Simulation summary

Au(110) [Fm-3m] deposited on BaZrO3(100) [Pm-3m], coincidence cell 3 was studied in r2SCAN+rVV10, where its shortest interatomic distance across the interface equals 2.29 Å and its interface dipole equals 2.99 eV.
Within r2SCAN+rVV10, PdGe(011) [Pnma] deposited on As2Te3(001) [C2/m] is found to have a shortest interatomic distance across the interface of 2.53 Å and an interface dipole of 0.300 eV.
Within r2SCAN+rVV10, ZrGe2(010) [Cmcm] deposited on Ag2ZnSnS4(001) [I-42m] is found to have a shortest interatomic distance across the interface of 2.53 Å and an interface dipole of -0.43 eV.
PtSn2(111) [Fm-3m] deposited on Bi2TeO6(010) [Cmce] was studied in r2SCAN+rVV10, where its shortest interatomic distance across the interface equals 2.09 Å and its interface dipole equals -0.83 eV.